{"compound": "monoclinic Hf1 N1 O3 Ta1", "space_group": "Cm", "method": "DFT (r2SCAN)", "volume per atom [A^3/atom]": 12.3}
{"compound": "orthorhombic Ca1 Cu1 La1 S3", "space_group": "Cmcm", "method": "MACE-MPA-0 (machine-learned potential)", "volume per atom [A^3/atom]": 22.7}
{"compound": "monoclinic Se2 Sn1 Te2 Zr1", "space_group": "P2/m", "method": "r²SCAN+rVV10", "volume per atom [A^3/atom]": 29.7}
{"compound": "trigonal In4 N3 Sb1", "space_group": "P3m1", "method": "r²SCAN+D3(BJ)", "volume per atom [A^3/atom]": 19.6}
{"compound": "tetragonal Cs1 Ir1 Pt1 Si2", "space_group": "I-4m2", "method": "DFT (r2SCAN)", "volume per atom [A^3/atom]": 24.4}
{"compound": "monoclinic Ge1 In2 N4 Zn1", "space_group": "Pc", "method": "DFT (r2SCAN)", "volume per atom [A^3/atom]": 13.4}
{"compound": "CdZn3Se4", "space_group": "R3m", "system": "+2.4% biaxial strain in the (11-20) plane", "method": "DFT (PBEsol)", "volume per atom [A^3/atom]": 24.4}
{"compound": "orthorhombic Rh1 Sc1 Zr2", "space_group": "Immm", "method": "DFT (r2SCAN)", "volume per atom [A^3/atom]": 20.3}